We ran DFT (r2SCAN) on tetragonal Na2MgGeSe4 [I-42m, no. 121] and found that its conduction-band density-of-states effective mass is 0.48 m_0, its effective density of states in the conduction band at 300 K is 8.4e+18 cm^-3, its energy offset of the second conduction band from the first is 2.03 eV, its effective hole mass is 0.93 m_0, its hole DOS effective mass is 1.2 m_0 and its valence-band effective DOS at 300 K is 3.3e+19 cm^-3.
We ran r2SCAN+rVV10 on cubic Cs3Sb [Fm-3m, no. 225] and found that its conduction-band density-of-states effective mass is 0.88 m_0, its effective density of states in the conduction band at 300 K is 2.1e+19 cm^-3, its energy offset of the second conduction band from the first is 0.00 eV, its effective hole mass is 0.96 m_0, its hole DOS effective mass is 3.1 m_0 and its valence-band effective DOS at 300 K is 1.4e+20 cm^-3.
When monoclinic C10H10Cl2 [P21, no. 4] is calculated with r2SCAN+rVV10, the conduction-band density-of-states effective mass is 9.6 m_0, the effective density of states in the conduction band at 300 K is 7.5e+20 cm^-3, the energy offset of the second conduction band from the first is 0.00 eV, the effective hole mass is 4.7 m_0, the hole DOS effective mass is 4.8 m_0 and the valence-band effective DOS at 300 K is 2.7e+20 cm^-3.
We ran DFT (r2SCAN) on trigonal cesium sodium platinum hydride CsNaPtH6 [P312, no. 149] and found that its conduction-band density-of-states effective mass is 3.2 m_0, its effective density of states in the conduction band at 300 K is 1.4e+20 cm^-3, its energy offset of the second conduction band from the first is 1.05 eV, its effective hole mass is 2.0 m_0, its hole DOS effective mass is 2.8 m_0 and its valence-band effective DOS at 300 K is 1.2e+20 cm^-3.